{"formula": "Ca1 Ge1 La1 Sn1", "sg": "#5", "xc": "DFT (PBEsol)", "unit cell volume [Å³]": 221.3, "number of atoms in the cell": 8}
{"formula": "B2PN", "sg": "Amm2", "xc": "r²SCAN+rVV10", "unit cell volume [Å³]": 99.06, "number of atoms in the cell": 8}
{"formula": "O10 Ru3 Sr4", "sg": "#64", "xc": "DFT (r2SCAN)", "unit cell volume [Å³]": 871.1, "number of formula units Z": 4}
{"formula": "hexachlorobenzene (perchlorobenzene)", "xc": "HSE06+D3", "unit cell volume (Z = 2) [Å³]": 447.6, "volume per atom [Å³]": 18.65}
{"formula": "Co3 Ni1 Si8", "sg": "#221", "xc": "DFT (PBEsol)", "unit cell volume [Å³]": 150.8, "number of atoms in the cell": 12}
{"formula": "paratellurite (tellurium(IV) oxide)", "xc": "RPBE", "unit cell volume (Z = 4) [Å³]": 214.9}
{"formula": "ordered Sr0.75Ca0.25O", "sg": "#44", "xc": "DFT (r2SCAN)", "unit cell volume [Å³]": 309.3, "number of atoms in the cell": 16}
{"formula": "Li1 O3 W1", "sg": "#167", "xc": "DFT (PBEsol)", "unit cell volume (hexagonal axes) [Å³]": 312.3, "number of atoms in the cell": 30, "volume per atom [Å³]": 10.41}
{"formula": "As1 Cd1 Ga1 Se1", "sg": "#160", "xc": "DFT (PBEsol)", "unit cell volume (hexagonal axes, 12 atoms) [Å³]": 302.6}
{"formula": "I-AuBr", "sg": "I41/amd", "xc": "PET-OMat-S+D3(BJ) (machine-learned potential)", "unit cell volume [Å³]": 451.3, "number of formula units Z": 8}
{"formula": "Al13 N9 O7 Ti1", "sg": "#6", "xc": "DFT (r2SCAN)", "unit cell volume [Å³]": 621.0, "number of atoms in the cell": 60}
{"formula": "As1 I1 Na4", "sg": "#123", "xc": "r²SCAN+rVV10", "unit cell volume [Å³]": 182.5, "number of formula units Z": 1, "volume per atom [Å³]": 30.41}
{"formula": "Cd1 K4 P2", "sg": "#166", "xc": "PET-OMAD-S (machine-learned potential)", "unit cell volume (hexagonal axes) [Å³]": 735.4, "number of formula units Z": 3}
{"formula": "Mg1 Rb2 Sn1 Te4", "sg": "#121", "xc": "r²SCAN+rVV10", "unit cell volume (Z = 2) [Å³]": 571.7}
{"formula": "Ba2ZrSnO6", "sg": "Fm-3m", "xc": "DFT (r2SCAN)", "unit cell volume [Å³]": 578.3, "number of formula units Z": 4}
{"formula": "BaSr2Bi2O6", "sg": "I4/mmm", "xc": "DFT (r2SCAN)", "unit cell volume (Z = 2) [Å³]": 404.5}
{"formula": "SrAg2Al3", "sg": "P6/mmm", "xc": "BEEF-vdW", "unit cell volume (6 atoms) [Å³]": 125.0}
{"formula": "As2 Bi3 Ga2 In3", "sg": "#160", "xc": "r²SCAN+SOC", "unit cell volume (hexagonal axes, Z = 3) [Å³]": 960.0}
{"formula": "Ag1 As1 Hf1 Si1", "sg": "#129", "xc": "MACE-MPA-0 (machine-learned potential)", "unit cell volume (Z = 2) [Å³]": 140.8}
{"formula": "B2 Ge1 O6 Zn1", "sg": "#148", "xc": "DFT (PBEsol)", "unit cell volume (hexagonal axes) [Å³]": 262.7, "number of formula units Z": 3}
{"formula": "Pt1 Sc6 Se2", "sg": "#189", "xc": "SevenNet-0 (machine-learned potential)", "unit cell volume [Å³]": 181.6, "number of formula units Z": 1}
{"formula": "Bi2 Hf1 O6 Pd1", "sg": "#14", "xc": "r²SCAN+rVV10", "unit cell volume (80 atoms) [Å³]": 1130, "volume per atom [Å³]": 14.13}
{"formula": "Ag6 Au1 In4 Ni1", "sg": "#8", "xc": "DFT (PBEsol)", "unit cell volume [Å³]": 424.2, "number of atoms in the cell": 24}
{"formula": "Ba5 Ge1 N2", "sg": "#11", "xc": "DFT (r2SCAN)", "unit cell volume (80 atoms) [Å³]": 2840}